LaLuO3 (space group P3m1, No. 156), ε_[11-20] = +1.5%, uniaxial by PET-OMat-S (machine-learned potential) => energy relative to the unstrained cell -0.388 meV/atom, uniaxial stress, positive in tension -0.403 GPa
rutile SnO2, under biaxial strain of -2% in the (001) plane by PBEsol+D3 => energy relative to the unstrained cell 8.499 meV/atom, mean in-plane stress, positive in tension -5.684 GPa
ordered Sn0.25Si0.75 (space group P-4m2, No. 115), under biaxial strain of -0.75% in the (001) plane by DFT (PBE) => energy relative to the unstrained cell 1.135 meV/atom, mean in-plane stress, positive in tension -0.971 GPa
Ga2NAs (space group P-4m2), +3.38% shear strain between [100] and [001] by DFT-LDA => energy relative to the unstrained cell 4.047 meV/atom, shear stress 2.360 GPa
Sn3PtS8 (space group R-3m, No. 166), under biaxial strain of +1.6% in the (0001) plane by DFT (PBEsol) => energy relative to the unstrained cell 3.005 meV/atom, mean in-plane stress, positive in tension 1.368 GPa
wurtzite AlN (space group P6_3mc, No. 186), under biaxial strain of -1% in the (0001) plane by PBE+D4 => energy relative to the unstrained cell 3.180 meV/atom, mean in-plane stress, positive in tension -4.831 GPa
sphalerite ZnTe, biaxially strained by +1.6% in the (001) plane, cell otherwise fixed by DFT (PBEsol) => energy relative to the unstrained cell 3.233 meV/atom, mean in-plane stress, positive in tension 1.647 GPa
wurtzite ZnS (space group P6_3mc, No. 186), under biaxial strain of +1.6% in the (0001) plane by DFT (PBEsol) => energy relative to the unstrained cell 4.147 meV/atom, mean in-plane stress, positive in tension 2.413 GPa
Ti3InN (space group Pm-3m, No. 221), ε_[110] = +1.5%, uniaxial by r2SCAN meta-GGA => energy relative to the unstrained cell -1.671 meV/atom, uniaxial stress, positive in tension 0.115 GPa
IrAl3 (space group P6_3/mmc, No. 194), biaxially strained by -4.5% in the (0001) plane, cell otherwise fixed by SevenNet-l3i5 (machine-learned potential) => energy relative to the unstrained cell 94.41 meV/atom, mean in-plane stress, positive in tension -23.90 GPa
BN, nanosheet, +0.8% in-plane biaxial strain by PW91 => energy relative to the unstrained cell 3.757 meV/atom, mean in-plane stress, positive in tension 2.733 N/m
RbN3 (space group P4/mmm), +3% biaxial strain in the (100) plane by r2SCAN meta-GGA => energy relative to the unstrained cell 5.383 meV/atom, mean in-plane stress, positive in tension 1.629 GPa